Calculated properties

- Fd-3m Pd13Te3(100) on Fm-3m LiF(100): r2SCAN+rVV10 with HSE06 band edges (remark: this method failed a lab check: a barrier's change between two metals on one substrate) electron barrier 6.41 eV, hole barrier 5.44 eV
- monoclinic SO2 (sulphur dioxide) in P21, #4, at 3 GPa: vdW-DF-C09 lowest optical phonon at the zone centre (negative if imaginary) 92.89 cm⁻¹
- Nb5V5Si6 in Pm: r2SCAN plasma frequency 2.03 eV, rms Fermi velocity 1.91 ×10⁵ m/s, resistivity times mean free path 25.7 ×10⁻¹⁶ Ω m², lowest plasma frequency 1.68 eV, highest plasma frequency 2.51 eV, resistivity times mean free path along best axis 18.0 ×10⁻¹⁶ Ω m²
- In0.25Ga0.75As0.1875Sb0.8125/InAs heterostructure, pseudomorphic on InAs(001): HSE06 + spin-orbit coupling electron barrier from the first layer into the second -0.607 eV, hole barrier from the first layer into the second 0.562 eV, theoretical first layer's gap 0.344 eV, theoretical second layer's gap 0.300 eV
- orthorhombic Hf5Pb2 in Cmcm, #63: r2SCAN+rVV10 density 13.64 g/cm³, energy above competing phases 25 meV/atom, cohesive energy 5.80 eV/atom, states at Fermi level 0.55 per eV per atom
- tetragonal Sr4BiNTe in I4mm, #107: r2SCAN+rVV10 bulk modulus 42 GPa
- rhombohedral Rb2Pd3PtO6 in R-3m, #166: r2SCAN electron density of states mass 12 m_e, effective density of conduction states at 300 K 9.9e+20 per cm³, distance to the next conduction band 0.06 eV, hole mass 2.2 m_e, hole density of states mass 6.8 m_e, effective density of valence states at 300 K 4.4e+20 per cm³
- monoclinic Ba2Mg3Si4 in C2/m, #12: HSE06 + spin-orbit coupling undoped carriers of each sign (300 K) 1.6e+20 per cm³, undoped carriers of each sign (600 K) 2.5e+20 per cm³, undoped carriers of each sign (900 K) 3.7e+20 per cm³
- film of tetragonal Ta2Si(101) on orthorhombic AgCuS(010): r2SCAN+rVV10 with HSE06 band edges (remark: this method failed a lab check: a barrier's change between two metals on one substrate) electron barrier 0.710 eV, hole barrier 0.419 eV
- NaBa4Sb3O12 in Im-3m, K on Ba's site, in the growth that favours it most: r2SCAN with HSE06 band edges (remark: further charges may be stable) formation energy with Fermi level at valence band top (charge +1) 2.33 eV, formation energy with Fermi level at valence band top (charge 0) 1.72 eV, formation energy with Fermi level at valence band top (charge -1) 2.43 eV
- monoclinic Na2Cr2TaSe6 in C2/m, #12: r2SCAN mean Bader charge (Na) 0.86 e, mean Bader charge (Cr) 1.26 e, mean Bader charge (Ta) 1.87 e, mean Bader charge (Se) -1.02 e
- rhombohedral K2Pd3PtSe6 in R-3m, #166: r2SCAN+rVV10 hole mass (in the ab plane) 1.9 m_e, hole mass (along c) 1.8 m_e